Computed values

1. zirconium oxide (Zr4O) [Pm-3m, cubic]: r2SCAN permittivity at 633 nm (ε1) -3.8, permittivity at 633 nm (ε2) 30
2. copper nickel fluoride (CuNiF6) [R-3, rhombohedral]: r2SCAN+U site moments (Cu) -1.18 μB, site moments (Ni) 2.17 μB